DFT results

Crystal & Symmetry & Method & Nearest-neighbour Mn–Se distance [Å] & Nearest-neighbour Np–Se distance [Å] \\
\hline
MnNpSe$_3$ & Cmcm, #63 & DFT (r2SCAN) & 2.55 & 2.85 \\